r2SCAN+rVV10 gives P42/mnm MgH2(100) on P42/mnm TiO2(100), fit 2 a work of separation of 1.94 J/m², a shortest distance across of 1.93 Å and an interface dipole of -0.339 eV.
r2SCAN+rVV10 predicts that MnF₂(100) grown on Zr₃GeO₈(001) has a work of separation of 1.05 J/m², a shortest distance across of 2.01 Å and an interface dipole of 0.854 eV.
r2SCAN+rVV10 predicts that TiC(100) grown on ZrSiSe(001) has a work of separation of 0.47 J/m², a shortest distance across of 3.00 Å and a contact potential of -0.29 eV.
r2SCAN+rVV10 predicts that Nb(110) grown on AgAuF₄(100) (remark: this method failed a lab check: work of separation) has a work of separation of 5.09 J/m².
r2SCAN+rVV10 gives F-43m GaP(110) on F-43m ZnSe(110) a work of separation of 1.50 J/m², a shortest distance across of 2.33 Å and an interface dipole of 0.0635 eV.
r2SCAN+rVV10 predicts that P6/mmm YSi2(10-10) on Pm-3m SrTiO3(100) (remark: this method failed a lab check: work of separation) has a work of separation of 1.50 J/m².
r2SCAN+rVV10 gives TaIr₃(110) grown on BeTe(110) (remark: this method failed a lab check: work of separation) a work of separation of 2.64 J/m².
r2SCAN+rVV10 gives P63/mmc AuSn(10-10) on Cmcm Zr3AlN(001) a work of separation of 2.52 J/m², a shortest distance across of 2.60 Å and a contact potential of 0.47 eV.
r2SCAN+rVV10 predicts that hexagonal BN(0001) grown on AlSb(111)B, coincidence cell 2 has a work of separation of 0.324 J/m², a shortest distance across of 2.31 Å and an interface dipole of -1.38 eV.
r2SCAN+rVV10 predicts that Au(001) in contact with BaO(110) (remark: this method failed a lab check: a work of adhesion's change between two substrates) has a work of separation of 1.04 J/m², a work of adhesion (at most twice the metal's surface energy) of 1.04 J/m² and a contact angle of 104 degrees.
r2SCAN+rVV10 predicts that Mg(0001) grown on Nb₅Se₄(110) has a work of separation of 1.06 J/m², a shortest distance across of 2.75 Å and a contact potential of 0.0768 eV.
r2SCAN+rVV10 gives Co₂FeAl(110) grown on YPt₂(110) a work of separation of 3.40 J/m², a shortest distance across of 2.46 Å and a contact potential of 0.47 eV.
r2SCAN+rVV10 gives ZnTe(110) grown on ZnF₂(110) a work of separation of 0.31 J/m², a shortest distance across of 2.13 Å and an interface dipole of -0.40 eV.
r2SCAN+rVV10 predicts that Bi₂Se₃O₁₀(11-1) grown on ZnTe(110) has a work of separation of 0.29 J/m² and a shortest distance across of 2.03 Å.
r2SCAN+rVV10 gives P4/mmm TiAl(001) on Pnma Cd2GeAs4(001), fit 2 (remark: this method failed a lab check: work of separation) a work of separation of 3.23 J/m².
r2SCAN+rVV10 predicts that cubic CdSe(110) grown on ScNiSb(110) has a work of separation of 1.67 J/m², a shortest distance across of 2.46 Å and an interface dipole of 0.36 eV.
r2SCAN+rVV10 predicts that LaBO₃(101) grown on Si₂N₂O(110) has a work of separation of 2.18 J/m², a shortest distance across of 1.70 Å and an interface dipole of -2.63 eV.
r2SCAN+rVV10 predicts that Pnma BaCO3(101) on Fd-3m Si(100) has a work of separation of 0.780 J/m², a shortest distance across of 1.82 Å and an interface dipole of -2.85 eV.
r2SCAN+rVV10 gives YF₃(101) grown on TlInSe₂(100) a work of separation of 0.53 J/m², a shortest distance across of 2.84 Å and an interface dipole of -0.57 eV.
r2SCAN+rVV10 predicts that NbB(111) grown on Zn₂PN₃(100) (remark: this method failed a lab check: work of separation) has a work of separation of 1.88 J/m².
r2SCAN+rVV10 predicts that Pt(111) grown on Rb₂SnCl₆(111) (remark: this method failed a lab check: work of separation) has a work of separation of 0.487 J/m².
r2SCAN+rVV10 gives BL MnBi₂Se₄ (remark: this method failed a lab check: work of separation) a work of separation of 0.294 J/m².
r2SCAN+rVV10 gives Cu₂GeS₃(010) grown on cubic SrZrO₃(110) a work of separation of 1.15 J/m², a shortest distance across of 1.79 Å and an interface dipole of 1.33 eV.
r2SCAN+rVV10 predicts that trigonal La₂O₃(0001) grown on Sr₃SiO₅(100) has a work of separation of 0.89 J/m², a shortest distance across of 2.38 Å and an interface dipole of 1.10 eV.